Simulation summary

r2SCAN gives a vacancy–B defect pair (Vac_N–B_Al) in w-AlN (remark: B_Al–v_N(-3) can rearrange into a lower defect; B_Al–v_N can rearrange into a lower defect) a (3-/-) transition level above the valence band of 4.90 eV.

HSE06 predicts that a Sm interstitial in Na3SmBr6 [No. 148] (remark: 4f levels left out) has a (2+/3+) triple donor level above the valence band of 3.02 eV, a (2+/3+) triple donor level below the conduction band of 2.57 eV, a (+/2+) double donor level above the valence band of 3.81 eV, a (+/2+) double donor level below the conduction band of 1.78 eV, a (0/+) donor level above the valence band of 4.46 eV and a (0/+) donor level below the conduction band of 1.13 eV.

r2SCAN with HSE06 band edges predicts that an Y dopant on a Sr site in SrAlF5 [No. 14] (4e site (0.26, 0.72, 0.54)) has a (0/+) donor level above the valence band of 8.78 eV, a (0/+) donor level below the conduction band of 1.04 eV, a (-/0) acceptor level above the valence band of 9.69 eV and a (-/0) acceptor level below the conduction band of 0.13 eV.

HSE06 gives an Al dopant on a Si site in paracelsian-type SrGa2Si2O8 (4e site (0.06, 0.08, 0.74)) (remark: further charges may be stable) a (-/0) acceptor level above the valence band of 1.23 eV and a (-/0) acceptor level below the conduction band of 4.73 eV.

HSE06 predicts that interstitial H in As2Se2S [No. 12] has a (-/+) transition level above the valence band of 0.97 eV and a (-/+) transition level below the conduction band of 0.14 eV.

DD-RSH-CAM gives a Ta interstitial in orthorhombic ZnTa2O6 (remark: further charges may be stable) a (3+/5+) transition level above the valence band of 4.16 eV, a (3+/5+) transition level below the conduction band of 1.60 eV, a (+/3+) transition level above the valence band of 4.70 eV, a (+/3+) transition level below the conduction band of 1.05 eV, a (0/+) donor level above the valence band of 5.04 eV and a (0/+) donor level below the conduction band of 0.72 eV.

r2SCAN with HSE06 band edges gives Si on Ga's site in Sr2CuGaO3S [P4/nmm] a (0/+) donor level above the valence band of 2.04 eV and a (0/+) donor level below the conduction band of 0.02 eV.

r2SCAN+rVV10 with HSE06 band edges gives an As vacancy defect in ordered In0.5Al0.5As [No. 160] (3a position with (x, y, z) = (0, 0, 0.62)) a (0/+) donor level above the valence band of 0.54 eV, a (0/+) donor level below the conduction band of 0.85 eV, a (-/0) acceptor level above the valence band of 0.77 eV and a (-/0) acceptor level below the conduction band of 0.61 eV.